{"formula": "tetragonal RuCo2PtSi2", "sg": "#99", "xc": "TASK", "remark": "another spin order may be lower", "M_tot per f.u. [Bohr magnetons]": 2.06}
{"formula": "cubic KSi", "sg": "#218", "xc": "DFT-r2SCAN", "M_tot per f.u. [Bohr magnetons]": 0.00}
{"formula": "rhombohedral BaCu3Cr4O12", "sg": "#148", "xc": "DFT-r2SCAN", "remark": "another spin order may be lower", "M_tot per f.u. [Bohr magnetons]": 5.0}
{"formula": "cubic CsInI2", "sg": "#225", "xc": "r2SCAN+rVV10", "M_tot per f.u. [Bohr magnetons]": 0.00}